[GGA-PBEsol] CaMgAl₂ (Fm3̄m): lowest zone-centre optic mode frequency (negative when imaginary) = 169.3 cm⁻¹